harmonic phonons (r2SCAN, with PBEsol+U's Born charges) run on CaLaCrVO6 (space group Pc) finished: r2SCAN ZPE = 64.1 meV/atom, maximum phonon wavenumber at the r2SCAN level = 746 cm⁻¹, minimum r2SCAN phonon frequency at cell-doubling zone-boundary points (negative if imaginary) = 75 cm⁻¹, r2SCAN first phonon gap ω_top/ω_bottom (no gap = 1) = 1.05, r2SCAN harmonic volumetric specific heat at 298 K = 2.871 MJ/(m³·K)